Calculated properties

| Compound | Symmetry | System | Method | Result |
|---|---|---|---|---|
| SrIBr | C2/m | - | r²SCAN with spin–orbit coupling | spin splitting of the valence band 0.00 meV; valence-band spin-splitting coefficient α 0.00 eV Å; spin splitting of the conduction band 0.00 meV; SOC-induced spin-splitting parameter α (conduction band) 0.00 eV Å |
| CaMo2Ge2C | P4/mmm | - | DFT (r2SCAN) | principal component of the electric field gradient at the carbon site 2.96 ×10²¹ V/m²; C quadrupolar asymmetry parameter ηQ 0.00 |
| Mg3Y3PdGa2 | P31m | substitutional La on the Y site, site fraction 1/9 | hybrid DFT (HSE06) | DOS near EF (about ±0.4 eV) 0.570 states/eV per atom |
| cubic pyrochlore Y2Ge2O7 | - | - | DFT (r2SCAN) | computed VBM–CBM gap 4.10 eV |